With Boltzmann equation in r2SCAN, we obtain for tetragonal HgMgS$_{4}$Zn$_{2}$ in No. 121 an off-diagonal share of the lattice thermal conductivity at 300 K from r2SCAN Boltzmann transport of 3.42 %, a ratio of largest to smallest principal lattice thermal conductivity at 300 K from the phonon Boltzmann equation at the r²SCAN level of 1.35, a lattice thermal conductivity along the least conductive direction at 300 K (r2SCAN) of 2.88 W/mK, an average frequency-normalised phonon linewidth at 300 K (Boltzmann transport, r2SCAN) of 1.82 % and a mean κ$_{lat}$ at T = 300 K obtained by solving the phonon Boltzmann equation with r2SCAN force constants of 3.55 W/mK.

Calculations on hexagonal AlGd$_{3}$S$_{7}$Zn in No. 173 with Boltzmann equation in r2SCAN yield an off-diagonal share of the lattice thermal conductivity at 300 K from r2SCAN Boltzmann transport of 15.21 % and a mean relative phonon linewidth at 300 K (r2SCAN) of 2.0 %.

With Boltzmann equation in r2SCAN+rVV10, we obtain for ErSiO in R-3m an off-diagonal share of the lattice thermal conductivity at 300 K from r2SCAN Boltzmann transport of 0.58 %, a ratio of largest to smallest principal lattice thermal conductivity at 300 K from the phonon Boltzmann equation at the r²SCAN level of 2.34, a 300 K lattice thermal conductivity (LTC) in the lowest-κ direction from r2SCAN Boltzmann transport calculations of 8.15 W/mK, an average frequency-normalised phonon linewidth at 300 K (Boltzmann transport, r2SCAN) of 0.98 % and a r²SCAN+rVV10 κ$_{l}$,avg at T = 300 K of 15.42 W/mK.

With Boltzmann equation in r2SCAN+rVV10, we obtain for tetragonal Mg$_{2}$STe in No. 122 an off-diagonal share of the lattice thermal conductivity at 300 K from r2SCAN Boltzmann transport of 1.38 %, a ratio of largest to smallest principal lattice thermal conductivity at 300 K from the phonon Boltzmann equation at the r²SCAN level of 1.04, a 300 K lattice thermal conductivity (LTC) in the lowest-κ direction from r2SCAN Boltzmann transport calculations of 8.22 W/mK, an average frequency-normalised phonon linewidth at 300 K (Boltzmann transport, r2SCAN) of 0.85 % and a r²SCAN+rVV10 κ$_{l}$,avg at T = 300 K of 8.45 W/mK.

With Boltzmann equation in r2SCAN+rVV10, we obtain for gudmundite (FeSSb) an off-diagonal share of the lattice thermal conductivity at 300 K from r2SCAN Boltzmann transport of 0.54 %, a ratio of largest to smallest principal lattice thermal conductivity at 300 K from the phonon Boltzmann equation at the r²SCAN level of 1.21, a 300 K lattice thermal conductivity (LTC) in the lowest-κ direction from r2SCAN Boltzmann transport calculations of 16.81 W/mK, an average frequency-normalised phonon linewidth at 300 K (Boltzmann transport, r2SCAN) of 0.40 % and a mean κ$_{lat}$ at T = 300 K obtained by solving the phonon Boltzmann equation with r2SCAN force constants of 18.09 W/mK.